Computed values

When Cs4WS5 (space group P21/m) is calculated with r2SCAN, the volume of the conventional unit cell (Z = 2) is 841.2 Å³.

When I4La4O4Te3 (space group P2) is calculated with r2SCAN+rVV10, the volume of the conventional unit cell is 485.9 Å³, the number of formula units Z is 1 and the volume per atom is 32.39 Å³.

When cotunnite hafnia is calculated with r2SCAN+rVV10, the volume of the conventional unit cell (12 atoms) is 117.8 Å³.

We ran rVV10 on germanium phosphide (space group R3m) and found that its volume of the conventional unit cell (hexagonal axes, Z = 6) is 271.1 Å³.

When AlLiNbP3 (space group Ama2) is calculated with PBEsol, the volume of the conventional unit cell (24 atoms) is 455.7 Å³.

We ran r2SCAN+U on BWO (space group Aea2) and found that its volume of the conventional unit cell (36 atoms) is 501.8 Å³.

When S2Se2TiZr (space group Pm) is calculated with PBE+D3(BJ), the volume of the conventional unit cell is 126.6 Å³ and the number of formula units Z is 1.

We ran PET-MAD-S 1.6 (machine-learned potential) on AlGaIn2P2Sb2 (space group Cm) and found that its volume of the conventional unit cell is 433.8 Å³ and its number of atoms in the cell is 16.